DFT results

FeLa4Sn in P-1 was studied in DFT-r2SCAN, where its field gradient Vzz (Fe) equals 1.13 ×10²¹ V/m², its field gradient's asymmetry (Fe) equals 0.88, its field gradient Vzz (Sn) equals 7.22 ×10²¹ V/m² and its field gradient's asymmetry (Sn) equals 0.87.
Within r²SCAN+rVV10, Fe2PdSb6 in Pnnm is found to have a lowest optical vibration at Γ of 63 cm⁻¹ and a highest vibration at Γ, without the longitudinal shift of 269 cm⁻¹.
TlSe-type In0.5Ga0.5Se was studied in HSE06 with spin–orbit coupling, where its undoped Seebeck coefficient (300 K) equals 30 μV/K, its undoped Seebeck coefficient (600 K) equals 19 μV/K and its undoped Seebeck coefficient (900 K) equals 4 μV/K.
Within DFT-r2SCAN, Er2O4Sr in Pnma (at 600 K) is found to have a median speed (heat carriers along the best direction) of 2.0 km/s and a median lifetime (heat carriers along the best direction) of 2.7 ps.
Within r²SCAN+rVV10, Mo0.25W0.75S2 on WTeS is found to have a binding energy of 17.99 meV/Å², a spacing of 3.386 Å and an interface dipole of -0.033 eV.
Within r²SCAN+rVV10 shifted to the HSE06 gap, C7H3N4I in P21 is found to have an onset of direct absorption at 1 per μm of 3.60 eV, a theoretical onset above band gap of 0.16 eV, an onset of direct absorption at 10 per μm of 3.66 eV, a direct absorption at 589 nm of 0.00 per μm and an efficiency of an ideal solar cell 0.5 μm thick by direct absorption of 0.9 %.
Within r²SCAN+D3(BJ), Cu2VCl6 in R3 is found to have a formation energy of -1.07 eV/atom.
Within r²SCAN+rVV10, I4/mcm Co2B(110) on Fm-3m KI(100) (remark: this method failed a lab check: work of separation) is found to have a work of separation of 0.640 J/m².
zinc chloride (010) [Pna21] on top of InGaSb2(100) [P-4m2] [zincblende (110)], coincidence cell 3 was studied in r²SCAN+rVV10, where its work of separation equals 0.557 J/m², its shortest distance across equals 2.54 Å and its interface dipole equals 1.52 eV.
Within r²SCAN with HSE06 band edges, the Sb(Ge) defect in ordered Ge0.4375Si0.5625 in Pm (site 1a at 0.63 0 0.63, in the growth that favours it most) (remark: further charges may be stable) is found to have a formation energy with Fermi level in mid gap of 0.74 eV.
Fe3PtNi2 in Cmmm was studied in EAM (force field), where its volume equals 11.5 Å³/atom.
BiBr6NiRb in P312 was studied in r²SCAN+U+rVV10, where its site moments (Ni) equals 1.66 μB and its site moments (Br) equals 0.04 μB.